First-principles data

[r2SCAN+rVV10] BaSrTe2 [R-3m]: energy of formation = -2.07 eV per atom
[r2SCAN+rVV10] K2PdSeS [C2/m]: energy of formation = -1.06 eV per atom
[r2SCANh] CsTaB2O6 [Cm]: energy of formation = -2.81 eV per atom
[DFT (PBE)] SnVFe₂ [I4/mmm]: energy of formation = -0.03 eV per atom
[r2SCANh] KAlS2 [I-4m2]: energy of formation = -1.47 eV per atom
[r2SCAN meta-GGA] Pt₃Ir₃Ca₂B₄ [P6/mmm]: energy of formation = -0.61 eV per atom
[r2SCAN+rVV10] BaCs₂Ge₄ [P-4m2]: energy of formation = -0.28 eV per atom
[r2SCAN+U] LiBiF4 [P4/nbm]: energy of formation = -2.80 eV per atom